Task: estimate the r²SCAN+rVV10 result for sodium lithium antimonide (NaLi2Sb) (Fm-3m).
Answer: energy cost of the most favourable interchange of two atoms of different species 0.45 eV

Task: estimate the PBEsol result for AcAl4 intermetallic (I4/mmm) (elements: metals).
Answer: energy cost of the most favourable interchange of two atoms of different species 3.07 eV

Q: What does r2SCAN give for ScNi3 (P-4m2) (elements: metals)?
A: The energy cost of the most favourable interchange of two atoms of different species is 0.17 eV.

Task: estimate the r2SCAN result for MnSc2Se4 (Fd-3m).
Answer: energy cost of the most favourable interchange of two atoms of different species 1.06 eV

Task: estimate the r2SCAN result for Li3TaO4 (lithium orthotantalate) (C2/m) (elements: metals).
Answer: energy cost of the most favourable interchange of two atoms of different species 1.54 eV

Task: estimate the r2SCAN result for titanium palladium silicide (TiPdSi) (Pnma).
Answer: energy cost of the most favourable interchange of two atoms of different species 2.31 eV